DFT results

- monoclinic magnesium wolframate: r2SCAN+rVV10 highest zone-center phonon frequency with LO-TO splitting 929 cm^-1
- trippkeite copper(II) metaarsenite: revPBE+D3 highest zone-center phonon frequency with LO-TO splitting 742 cm^-1
- normal spinel magnesium aluminium oxide: DFT-PBEsol highest zone-center phonon frequency with LO-TO splitting 827 cm^-1
- caesium silver bismuth bromide double perovskite: r2SCAN+rVV10 highest zone-center phonon frequency with LO-TO splitting 183 cm^-1
- monoclinic lanthanum orthovanadate: RPBE highest zone-center phonon frequency with LO-TO splitting 887 cm^-1